First-principles data

Crystal; Symmetry; Method; Result
Au₂CaGeSe₄; I222, #23; r²SCAN+rVV10; centroid of the occupied Se 4p PDOS (E_VBM = 0) -3.02 eV
NpKRb₂Se₄; P2/m, #10; r²SCAN+rVV10; "centroid of the occupied Np 5f PDOS (E_VBM = 0) -1.01 eV; per-atom electron population of the occupied Se(4p) states 4.7; centroid of the occupied Se 4p PDOS (E_VBM = 0) -1.45 eV"
Ge₄Sb₂Te₇; R3̄m, #166; r²SCAN+rVV10; "centroid of the occupied Sb 5p PDOS (E_VBM = 0) -4.28 eV; per-atom electron population of the occupied Te(5s) states 1.8; centroid of the occupied Te 5s PDOS (E_VBM = 0) -11.52 eV; per-atom electron population of the occupied Te(5p) states 4.2; centroid of the occupied Te 5p PDOS (E_VBM = 0) -3.09 eV"
NaAgPuBr5; C2/c; r²SCAN+U; centroid of the occupied Br 4p PDOS (E_VBM = 0) -2.15 eV
InRb₂SbI₆; R3, #146; r²SCAN+rVV10; "centroid of the occupied Sb 5s PDOS (E_VBM = 0) -9.69 eV; per-atom electron population of the occupied Sb(5p) states 2.5; per-atom electron population of the occupied I(5p) states 5.4; centroid of the occupied I 5p PDOS (E_VBM = 0) -3.21 eV"
Ta₆ErCsBr₁₈; P3̄1c, #163; r²SCAN+rVV10; centroid of the occupied Br 4p PDOS (E_VBM = 0) -3.98 eV
Cs2Sn2ICl5; Amm2; r²SCAN+rVV10; "centroid of the occupied I 5p PDOS (E_VBM = 0) -2.84 eV; per-atom electron population of the occupied Cl(3p) states 5.5; centroid of the occupied Cl 3p PDOS (E_VBM = 0) -3.92 eV"
KRbSiS₃; C2/m, #12; r²SCAN+rVV10; centroid of the occupied S 3p PDOS (E_VBM = 0) -1.68 eV
HfAgFrTe₃; P2₁/m, #11; r²SCAN+rVV10; centroid of the occupied Te 5p PDOS (E_VBM = 0) -2.66 eV
LiBa2GaS4; P21/m; r²SCAN+rVV10; centroid of the occupied S 3p PDOS (E_VBM = 0) -1.64 eV
Cu₂TlRbBr₄; I222, #23; r²SCAN+rVV10; "centroid of the occupied Cu 3d PDOS (E_VBM = 0) -1.09 eV; per-atom electron population of the occupied Br(4p) states 5.5; centroid of the occupied Br 4p PDOS (E_VBM = 0) -2.97 eV"
Pd₃As₂S₈; P3̄m1, #164; r²SCAN+rVV10; centroid of the occupied S 3p PDOS (E_VBM = 0) -2.94 eV
BiLaCs₂S₄; P2/m, #10; r²SCAN+rVV10; "centroid of the occupied Bi 6s PDOS (E_VBM = 0) -9.54 eV; per-atom electron population of the occupied Bi(6p) states 2.1; per-atom electron population of the occupied S(3p) states 4.9; centroid of the occupied S 3p PDOS (E_VBM = 0) -1.42 eV"
Ga₃CuAs₂Te₂; P4̄m2, #115; r²SCAN+rVV10; centroid of the occupied Te 5p PDOS (E_VBM = 0) -3.43 eV
SrAg2GeSe2S2; C2; r2SCAN; "centroid of the occupied Se 4p PDOS (E_VBM = 0) -3.63 eV; per-atom electron population of the occupied S(3p) states 4.9; centroid of the occupied S 3p PDOS (E_VBM = 0) -3.88 eV"
Pb₃Cs₂S₄; C2/c, #15; r²SCAN+rVV10; centroid of the occupied S 3p PDOS (E_VBM = 0) -1.78 eV
CoLa₂RaS₅; I4/mcm, #140; r2SCAN; centroid of the occupied S 3p PDOS (E_VBM = 0) -2.31 eV
BiCuTe2; P2/m; r²SCAN+rVV10; "centroid of the occupied Te 5s PDOS (E_VBM = 0) -11.27 eV; per-atom electron population of the occupied Te(5p) states 4.5; centroid of the occupied Te 5p PDOS (E_VBM = 0) -2.85 eV"
ZnLaRbTe₃; Cmcm, #63; r²SCAN+rVV10; "centroid of the occupied Zn 3d PDOS (E_VBM = 0) -6.68 eV; per-atom electron population of the occupied Te(5s) states 1.8; centroid of the occupied Te 5s PDOS (E_VBM = 0) -10.11 eV; per-atom electron population of the occupied Te(5p) states 4.8; centroid of the occupied Te 5p PDOS (E_VBM = 0) -1.53 eV"
UCu₂Cs₂Se₄; C2/m, #12; r²SCAN+rVV10; "centroid of the occupied U 5f PDOS (E_VBM = 0) -0.82 eV; per-atom electron population of the occupied Se(4p) states 4.8; centroid of the occupied Se 4p PDOS (E_VBM = 0) -3.22 eV"
SnAgNaBr₆; P312, #149; r²SCAN+rVV10; centroid of the occupied Br 4p PDOS (E_VBM = 0) -2.36 eV
Ge₃TeSe₂; P2₁/m, #11; r²SCAN+rVV10; "centroid of the occupied Te 5p PDOS (E_VBM = 0) -3.14 eV; per-atom electron population of the occupied Se(4p) states 4.3; centroid of the occupied Se 4p PDOS (E_VBM = 0) -3.45 eV"
US₄Cl; P1̄, #2; r²SCAN+rVV10; centroid of the occupied Cl 3p PDOS (E_VBM = 0) -2.76 eV
VSn₂I₆; C2/m, #12; r²SCAN+U+rVV10; centroid of the occupied I 5p PDOS (E_VBM = 0) -2.82 eV